{"compound": "SnWF6", "space_group": "C2/c, No. 15", "method": "r2SCAN+U", "cell volume (Z = 4) [Å³]": 502.7}
{"compound": "InSn", "space_group": "Pm-3m, No. 221", "method": "HSE03", "cell volume [Å³]": 53.82, "number of atoms in the cell": 2}
{"compound": "IrBr3Cl", "space_group": "Cc, No. 9", "method": "r2SCAN+rVV10", "unit cell volume (20 atoms) [Å³]": 520.4}
{"compound": "SiO2", "space_group": "Fd-3m", "method": "LAK", "cell volume [Å³]": 403.7, "number of atoms in the cell": 24}